First-principles data

[DFT-r2SCAN] Si₂CNF [#156]: total magnetic moment = 0.00 μB per formula unit